Simulation summary

Crystal  Symmetry  Method  Result
HfZrNi4Al2  P-6m2  r²SCAN  bare Drude plasma energy 4.43 eV; minimum principal-axis bare plasma energy ħω_p,min 3.69 eV; lowest plasmon energy 15.50 eV; solar absorptance α_s (opaque) 48 %; visible light transmittance of a 10 nm film 30 %; spectral width of the indefinite-permittivity range 0.00 eV
tetragonal Mg1 Nb2 Pd9  P4/mmm  r²SCAN  bare Drude plasma energy 2.15 eV; minimum principal-axis bare plasma energy ħω_p,min 1.60 eV; lowest plasmon energy 8.86 eV; solar absorptance α_s (opaque) 38 %; visible light transmittance of a 10 nm film 11 %; spectral width of the indefinite-permittivity range 0.00 eV
cubic Ni5 Sc1  F-43m  r²SCAN  bare Drude plasma energy 3.19 eV; lowest plasmon energy 9.37 eV; −Re(ε)/Im(ε) at a wavelength of 633 nm 0.43; solar absorptance α_s (opaque) 34 %; visible light transmittance of a 10 nm film 22 %; average interband ε₂ between 800 and 2500 nm 61
hexagonal Ga5 Mg5 Sn1  P-6m2  r²SCAN  bare Drude plasma energy 4.68 eV; minimum principal-axis bare plasma energy ħω_p,min 4.04 eV; lowest plasmon energy 13.17 eV; −Re(ε)/Im(ε) at a wavelength of 633 nm 1.0; solar absorptance α_s (opaque) 21 %; visible light transmittance of a 10 nm film 11 %
tetragonal Au1 Fe1 Sc2  P4/mmm  r²SCAN  bare Drude plasma energy 5.62 eV; minimum principal-axis bare plasma energy ħω_p,min 4.96 eV; lowest plasmon energy 12.66 eV; −Re(ε)/Im(ε) at a wavelength of 633 nm 0.13; solar absorptance α_s (opaque) 43 %; visible light transmittance of a 10 nm film 34 %
orthorhombic Al1 Cs1 Te3 Yb1  Cmcm  r2SCAN+rVV10  bare Drude plasma energy 0.75 eV; minimum principal-axis bare plasma energy ħω_p,min 0.12 eV; lowest plasmon energy 10.62 eV; solar absorptance α_s (opaque) 80 %; visible light transmittance of a 10 nm film 82 %; spectral width of the indefinite-permittivity range 0.00 eV
SmNi2Ge2  I4/mmm  r²SCAN  bare Drude plasma energy 4.88 eV; minimum principal-axis bare plasma energy ħω_p,min 4.42 eV; lowest plasmon energy 15.82 eV; solar absorptance α_s (opaque) 46 %; visible light transmittance of a 10 nm film 41 %; spectral width of the indefinite-permittivity range 0.00 eV
tetragonal Al1 Re2  I4/mmm  r²SCAN  bare Drude plasma energy 4.85 eV; minimum principal-axis bare plasma energy ħω_p,min 4.36 eV; solar absorptance α_s (opaque) 51 %; visible light transmittance of a 10 nm film 21 %; spectral width of the indefinite-permittivity range 0.00 eV; average interband ε₂ between 800 and 2500 nm 9.0
tetragonal Rh5 Si1 Zn4  P4/mmm  r²SCAN  bare Drude plasma energy 5.16 eV; minimum principal-axis bare plasma energy ħω_p,min 3.79 eV; lowest plasmon energy 19.56 eV; −Re(ε)/Im(ε) at a wavelength of 633 nm 0.17; solar absorptance α_s (opaque) 40 %; visible light transmittance of a 10 nm film 30 %
SrLa3Ni  Pm-3m  r²SCAN  bare Drude plasma energy 3.24 eV; lowest plasmon energy 9.48 eV; −Re(ε)/Im(ε) at a wavelength of 633 nm 0.38; solar absorptance α_s (opaque) 40 %; visible light transmittance of a 10 nm film 32 %; average interband ε₂ between 800 and 2500 nm 33
TaRh2Pt4  C2/m  r²SCAN  bare Drude plasma energy 3.92 eV; minimum principal-axis bare plasma energy ħω_p,min 3.35 eV; −Re(ε)/Im(ε) at a wavelength of 633 nm 0.40; solar absorptance α_s (opaque) 30 %; visible light transmittance of a 10 nm film 14 %; spectral width of the indefinite-permittivity range 0.00 eV
tetragonal Cu1 Pd1 Sc1 Si2  I-4m2  r²SCAN  bare Drude plasma energy 5.32 eV; minimum principal-axis bare plasma energy ħω_p,min 4.78 eV; lowest plasmon energy 16.68 eV; solar absorptance α_s (opaque) 43 %; visible light transmittance of a 10 nm film 31 %; spectral width of the indefinite-permittivity range 0.00 eV
tetragonal As2 Ni2 Y1  P4/nmm  r²SCAN  bare Drude plasma energy 3.98 eV; minimum principal-axis bare plasma energy ħω_p,min 3.23 eV; lowest plasmon energy 17.99 eV; solar absorptance α_s (opaque) 44 %; visible light transmittance of a 10 nm film 26 %; spectral width of the indefinite-permittivity range 0.00 eV
orthorhombic Al5 Cu5 Sr2  Amm2  r²SCAN  bare Drude plasma energy 3.32 eV; minimum principal-axis bare plasma energy ħω_p,min 3.18 eV; lowest plasmon energy 12.73 eV; −Re(ε)/Im(ε) at a wavelength of 633 nm 0.04; solar absorptance α_s (opaque) 40 %; visible light transmittance of a 10 nm film 20 %
monoclinic N1 P2 Sc6  P2_1/c  r²SCAN  bare Drude plasma energy 1.56 eV; minimum principal-axis bare plasma energy ħω_p,min 1.26 eV; lowest plasmon energy 15.96 eV; solar absorptance α_s (opaque) 55 %; visible light transmittance of a 10 nm film 45 %; spectral width of the indefinite-permittivity range 0.00 eV
Ag2Au6In  C2/m  r²SCAN  bare Drude plasma energy 7.46 eV; minimum principal-axis bare plasma energy ħω_p,min 6.83 eV; −Re(ε)/Im(ε) at a wavelength of 633 nm 3.1; solar absorptance α_s (opaque) 19 %; visible light transmittance of a 10 nm film 49 %; spectral width of the indefinite-permittivity range 0.00 eV
tetragonal La2 Pt1 Rh4 Sn3  P-4m2  r²SCAN  bare Drude plasma energy 3.17 eV; minimum principal-axis bare plasma energy ħω_p,min 1.97 eV; lowest plasmon energy 11.75 eV; −Re(ε)/Im(ε) at a wavelength of 633 nm 0.19; solar absorptance α_s (opaque) 42 %; visible light transmittance of a 10 nm film 30 %
Ba2YMg2Bi4  C2/m  r2SCAN+rVV10  bare Drude plasma energy 2.34 eV; minimum principal-axis bare plasma energy ħω_p,min 0.46 eV; lowest plasmon energy 10.62 eV; solar absorptance α_s (opaque) 59 %; visible light transmittance of a 10 nm film 29 %; spectral width of the indefinite-permittivity range 0.62 eV
rhombohedral Ni2 Sb3  R-3c  r²SCAN  bare Drude plasma energy 3.79 eV; minimum principal-axis bare plasma energy ħω_p,min 3.68 eV; lowest plasmon energy 16.90 eV; −Re(ε)/Im(ε) at a wavelength of 633 nm 0.20; solar absorptance α_s (opaque) 35 %; visible light transmittance of a 10 nm film 17 %
trigonal As2 Ca1 Ce1 Pt2  P-3m1  r²SCAN  bare Drude plasma energy 3.12 eV; minimum principal-axis bare plasma energy ħω_p,min 0.90 eV; lowest plasmon energy 14.20 eV; solar absorptance α_s (opaque) 52 %; visible light transmittance of a 10 nm film 39 %; spectral width of the indefinite-permittivity range 0.09 eV
hexagonal Al1 Ga1 Mg2 Zr2  P-6m2  r²SCAN  bare Drude plasma energy 2.35 eV; minimum principal-axis bare plasma energy ħω_p,min 2.15 eV; lowest plasmon energy 15.07 eV; solar absorptance α_s (opaque) 47 %; visible light transmittance of a 10 nm film 24 %; spectral width of the indefinite-permittivity range 0.00 eV
Hf6Rh5Ir  Immm  r²SCAN  bare Drude plasma energy 4.78 eV; minimum principal-axis bare plasma energy ħω_p,min 4.26 eV; lowest plasmon energy 12.43 eV; −Re(ε)/Im(ε) at a wavelength of 633 nm 0.73; solar absorptance α_s (opaque) 38 %; visible light transmittance of a 10 nm film 52 %
orthorhombic Ca1 Cu3 Ga2  Cmcm  r²SCAN  bare Drude plasma energy 4.28 eV; minimum principal-axis bare plasma energy ħω_p,min 4.08 eV; lowest plasmon energy 12.65 eV; −Re(ε)/Im(ε) at a wavelength of 633 nm 0.57; solar absorptance α_s (opaque) 36 %; visible light transmittance of a 10 nm film 29 %
tetragonal Ca2 In1 Zn1  P4/mmm  r²SCAN  bare Drude plasma energy 4.51 eV; minimum principal-axis bare plasma energy ħω_p,min 3.65 eV; lowest plasmon energy 11.46 eV; −Re(ε)/Im(ε) at a wavelength of 633 nm 0.61; solar absorptance α_s (opaque) 32 %; visible light transmittance of a 10 nm film 36 %